First-principles data

When a Pr substitutional on Li in Li₂CN₂ (lithium carbodiimide) in #139 is calculated with HSE06 hybrid DFT (remark: 4f levels left out), the double donor level (+/2+) above Ev is 2.61 eV, the double donor level (+/2+) below Ec is 2.28 eV, the donor level (0/+) above Ev is 3.03 eV, the donor level (0/+) below Ec is 1.86 eV, the acceptor level (−/0) above Ev is 4.82 eV and the acceptor level (−/0) below Ec is 0.07 eV.
When Zn2Ga2O5 in R3m is calculated with r2SCAN meta-GGA, the calculated density is 5.91 g/cc, the ΔE vs. competing phases is 89 meV atom⁻¹ and the cohesive energy (E_coh) is 4.34 eV/atom.
We ran DFT (PBEsol) on KRbZnSe2 in Ima2 and found that its transverse elastic wave velocity in the polycrystal is 1.613 km/s and its θD from the mean sound velocity is 172.5 K.
When Ba2CaCuMn2F14 in C2/c is calculated with r2SCAN+U, the depth of the other spin channel's band edge below the valence band maximum is 1.23 eV and the energy separation between the spin-up and spin-down conduction band minima is 1.99 eV.
We ran r2SCAN+U on FeVO4 in P-1 and found that its calculated density is 4.73 g/cc and its ΔE vs. competing phases is 31 meV atom⁻¹. As measured, FeVO4 (phase not stated) has a density of 3.65 g/cm³ (crystalline phase).
When Ba₄Mg₃ in #139 is calculated with r2SCAN meta-GGA, the closest Mg–Mg contact distance is 3.34 Å and the minimum Ba–Mg interatomic distance is 3.70 Å.
When Ti₃NiGa₂ in #123 is calculated with r2SCAN meta-GGA, the average QTAIM charge of Ti is 1.07 e, the average QTAIM charge of Ni is -1.27 e and the average QTAIM charge of Ga is -0.97 e.
We ran r2SCAN meta-GGA on Cu₆AuGe in #187 and found that its DOS at the Fermi level is 0.30 per eV per atom.
We ran r2SCAN+rVV10 on monoclinic Y₂MoO₆(100)/tetragonal Ca₄Sb₂O(001) and found that its work of separation is 1.04 J/m2, its minimum interfacial distance is 2.24 Å and its interfacial dipole is -0.145 eV.
We ran PET-OMAD-S (machine-learned potential) on Ga4AlP4As in I-4m2 and found that its second-order elastic constant C44 is 56.71 GPa, its ν_VRH is 0.261, its Vickers hardness (empirical model) is 6.560 GPa, its polycrystalline longitudinal elastic wave velocity vl is 5.752 km/s, its transverse elastic wave velocity in the polycrystal is 3.273 km/s and its θD from the mean sound velocity is 394.7 K.
We ran r2SCAN with HSE06 band edges on a F substitutional on O in double perovskite Ba₂YSbO₆ in #225 (in the growth that favours it most) and found that its midgap formation energy is 0.87 eV.
We ran r2SCAN with HSE06 band edges on La on Ca's site in Ca2Al2Hf2O9 in Pbcn (in the growth that favours it most) (remark: further charges may be stable) and found that its formation energy in the +1 charge state with the Fermi level at the valence band maximum is -4.31 eV.
When Mn₂Pd₃O₈ in #12 is calculated with HSE06 hybrid DFT, the calculated Eg^dir is 2.16 eV.
We ran r2SCAN meta-GGA on KIF6 in R-3 and found that its frequency of the lowest Γ-point optical mode (negative values denote imaginary frequencies) is -97.80 cm^-1, its direction-averaged optical dielectric constant is 2.387, its orientationally averaged refractive index in the long-wavelength limit is 1.545 and its birefringence (ne − no) is 0.032.
When BaNi₂Si₂ in #63 is calculated with r2SCAN meta-GGA, the average Bader volume of Ba is 27.4 Å³, the average Bader volume of Ni is 15.6 Å³ and the average Bader volume of Si is 20.1 Å³.
When BaCaZnBi₂ in #36 (at 300 K) is calculated with r2SCAN+rVV10, the frequency ω at which the normalized cumulative κL reaches 50% is 34 cm^-1 and the frequency ω at which the normalized cumulative κL reaches 90% is 88 cm^-1.
We ran r2SCAN+U on Cu3Ni16O19 in R3 and found that its elastic shear modulus is 85 GPa and its Young's modulus (Y) is 225 GPa.
When the a-Al₂O₃–crystalline AlTa interface, with 4.5 O/nm² at the interface is calculated with r2SCAN with HSE06 band edges (remark: a learned potential made the glass; doubtful), the EF − Ev at the interface is 4.537 eV.
When ZrSSe in #11 (+0.75% biaxial strain in the (100) plane) is calculated with HSE06+D3, the frequency of the lowest Γ-point optical mode (negative values denote imaginary frequencies) is 65.13 cm^-1.
When mobile holes (h⁺) in Ta₂PdS₆ in #12 is calculated with r2SCAN+SOC (remark: The undoped crystal's own electrons and holes change the coefficient by 10 μV/K or more up to 10²⁰ per cm³ at 300 K, up to 10²⁰ at 600 K and up to 10²⁰ at 900 K, and the second set's often at heavier doping and lower temperature too. Those values, of which some even have their sign reversed, hang on the overlap, and on giving electrons and holes the same relaxation time. r2SCAN can close a real gap. HSE06 gives these bands a gap of 0.32 eV), the Seebeck coefficient S at T = 600 K and doping concentration 1e+18 cm⁻³ is -8 uV/K, the Seebeck coefficient S at T = 600 K and doping concentration 1e+20 cm⁻³ is 31 uV/K and the Seebeck coefficient S at T = 600 K and doping concentration 1e+21 cm⁻³ is 18 uV/K.
We ran DFT (PBEsol) on Ru₅Ir in #189 and found that its second-order elastic constant C44 is 199.3 GPa, its direction-averaged ωp is 7.778 eV, its intraband plasma energy for polarisation parallel to the basal plane is 7.490 eV, its Drude plasma energy ħω_p along the c axis is 8.323 eV, its orientation-averaged ρλ product is 5.275 10⁻¹⁶ Ω m² and its resistivity–mean free path product in the basal plane is 5.745 10⁻¹⁶ Ω m².
When CsZnBiBr₆ in #149 is calculated with HSE06+BSE, the exciton binding energy (lowest direct state) is 0.995 eV, the spectral position of the lowest-energy bright exciton is 3.426 eV and the index of refraction n at a wavelength of 589 nm accounting for electron-hole attraction is 2.203.
When Hf₄GaSi (201) in #124 is calculated with r2SCAN meta-GGA, the WF is 3.7 eV.
When La₃FeO₇ in #63 is calculated with r2SCAN+U, the mean atomic volume is 14 Å³ per atom.
When CsFeUN₃ in #11 is calculated with r2SCAN meta-GGA, the calculated band-gap energy is 0.4 eV.
When Ca₆PN₂I₃ in #12 is calculated with r2SCAN+rVV10, the hull distance is 23 meV atom⁻¹, the cohesive energy (E_coh) is 4.04 eV/atom, the calculated density is 3.83 g/cc and the energy of formation including the spin-orbit interaction is -1.469 eV/atom.
When Ta5Mn4Co in P4/mmm is calculated with PBEsol+DMFT, the calculated band-gap energy is 0.0 eV.
We ran r2SCAN+U on Ag11V12O36 in C2 and found that its calculated band-gap energy is 0.0 eV.
When Er on Ga's site in beta-Ga2O3 in C2/m (site 4i at 0.34 0 0.19, in the growth that favours it most) is calculated with r2SCAN with HSE06 band edges, the formation energy in the 0 charge state with the Fermi level at the valence band maximum is 1.25 eV.
We ran r2SCAN meta-GGA on BaAu4In in C2/m and found that its DOS at the Fermi level is 0.31 per eV per atom.
We ran r2SCAN+rVV10 with HSE06 band edges on P42/nmc ZrO2(001) on I4/mmm Bi2O2Te(112) and found that its barrier height for holes going from ZrO₂ to Bi₂O₂Te is -3.95 eV.
When Zr₆Zn₆N in #227 is calculated with r2SCAN meta-GGA, the electric field gradient Vzz at Zr is 8.03 ×10²¹ V/m², the Zr quadrupolar asymmetry parameter ηQ is 0.36, the modulus of the zirconium nuclear quadrupole coupling e²Qq/h is 34.2 MHz, the highest Zr NQR frequency is 10.0 MHz and the electric field gradient Vzz at N is 0.00 ×10²¹ V/m².